According to HSE06 with spin-orbit coupling where it matters, averaged at 300 K, over all directions, Zr2Se3S3 (Pm) has an average hole effective mass (HSE06) of 0.49 m_e.